Simulation summary

We ran r²SCAN+U on tetragonal HfTiMoO6 (space group P4_2nm) and found that its Curie–Weiss temperature is -6.6 K. We ran r²SCAN+U on triclinic Mn3O4F2 (space group P-1) and found that its Curie–Weiss temperature is 30 K. We ran r²SCAN on triclinic C6H26As2Mn3N8S6 (space group P-1) and found that its Curie–Weiss temperature is -132 K. When MnInGaBr4 (space group P21/m) is calculated with r²SCAN+U+rVV10, the Curie–Weiss temperature is -6.3 K. We ran r²SCAN+U on K4VF6 (space group R-3c) and found that its Curie–Weiss temperature is -1.2 K. We ran r²SCAN on trigonal NaLiMnSe2 (space group P3m1) and found that its Curie–Weiss temperature is -374 K. We ran r²SCAN+U+rVV10 on monoclinic FeHBr4 (space group Cc) and found that its Curie–Weiss temperature is -47 K. When Fe2OF3 (space group Amm2) is calculated with r²SCAN+U, the Curie–Weiss temperature is -678 K. When tetragonal BaMnSbF (space group P4/nmm) is calculated with r²SCAN, the Curie–Weiss temperature is -1670 K. We ran r²SCAN on rhombohedral CrVS3 (space group R-3) and found that its Curie–Weiss temperature is 129 K. We ran r²SCAN+U on trigonal BaMgVF6 (space group P-31c) and found that its Curie–Weiss temperature is -0.85 K. We ran r²SCAN+U on monoclinic MgMn3CrO8 (space group Cm) and found that its Curie–Weiss temperature is 79 K.